Computed values

monoclinic Ca3Pt2As4 in C2/m, monoclinic
functional: r²SCAN
average volume per atom: 21.7 Å³ per atom

SrPd5(0001) [P6/mmm]/ZnS(110) [F-43m]
functional: r2SCAN+rVV10
minimum distance across the interface d_min: 2.36 Å
interface dipole: -0.907 eV

TmSb in Fm-3m
functional: r2SCAN+rVV10
N(E_F) including spin-orbit coupling: 0.11 per eV per atom

rhombohedral Ga2B2N3Sb in R3m, rhombohedral
functional: MACE-MPA-0 (machine-learned potential)
remark: without LO-TO splitting
maximum zone-center phonon frequency (no LO-TO splitting): 1019 1/cm

RbNaSn2As2 in P3m1
functional: r2SCAN+rVV10
m_e*: 0.26 m0

trigonal In2Ga2As3Sb in P3m1, trigonal, +1% biaxial strain in (0001), no Poisson relaxation
functional: PBEsol
lowest zone-centre optic mode frequency (negative when imaginary): 28.86 1/cm

tetragonal InB3Sb4 in P-4m2, tetragonal
functional: MACE-MPA-0 (machine-learned potential)
remark: doubtful: it relaxed to a cell whose proportions differ from the given one's by over 8%
bulk modulus B_0: 82 GPa

MnRhGe in Ima2
functional: r²SCAN
C44: 65.7 GPa
C55: 72.6 GPa
C66: 74.4 GPa

orthorhombic HfZr3N2 in Amm2, orthorhombic
functional: r²SCAN
remark: without LO-TO splitting
maximum zone-center phonon frequency (no LO-TO splitting): 546 1/cm

tetragonal BaLa2ZnO5 in I4/mcm, tetragonal, antisite lanthanum on the zinc sublattice
functional: r2SCAN with HSE06 band edges
remark: further charges may be stable
number of unpaired electrons per defect of charge +1: 0.00
number of unpaired electrons per defect of charge 0: 1

orthorhombic YBO2Se in Cmc2_1, orthorhombic, antisite selenium on the boron sublattice
functional: HSE06
ε(−1/−3) − E_v: 2.41 eV
E_c − ε(−1/−3): 0.87 eV

LiGa2PSe2 in I-4m2
functional: HSE06
calculated direct band gap: 2.355 eV
median of the optical transition energies: 6.067 eV